First-principles data

Q: What does B3LYP give for Al?
A: The unit-cell volume is 67.00 Å³, the number of atoms in the cell is 4 and the volume per atom is 16.75 Å³.

Q: What does r²SCAN+U give for the nickel vanadium fluoride NiVF8 [P-1, #2]?
A: The unit-cell volume is 261.0 Å³, the number of formula units Z is 2 and the volume per atom is 13.05 Å³.

Task: estimate the r²SCAN0 result for RbAl(SO4)2 [P-3m1].
Answer: unit-cell volume (12 atoms) 170.3 Å³

Task: estimate the PET-OMat-S+D3(BJ) (machine-learned potential) result for the lithium iron aluminum oxide LiFeAl2O6 [C2/m, #12] (remark: not the ground state).
Answer: unit-cell volume 199.9 Å³ and number of atoms in the cell 20

Q: What does r²SCAN give for Mg7Al [I4/mmm]?
A: The unit-cell volume is 346.2 Å³ and the number of atoms in the cell is 16.

Task: estimate the r²SCAN+rVV10 result for defect chalcopyrite HgGa2S4 [I-4, #82].
Answer: unit-cell volume 313.3 Å³, number of atoms in the cell 14 and volume per atom 22.38 Å³

Q: What does r²SCAN give for W2FePt [P4/mmm]?
A: The unit-cell volume is 58.24 Å³, the number of formula units Z is 1 and the volume per atom is 14.56 Å³.

Task: estimate the GGA-PBEsol result for the lead tantalum germanide PbTaGe2 [Pmm2, #25].
Answer: unit-cell volume 100.4 Å³ and number of formula units Z 1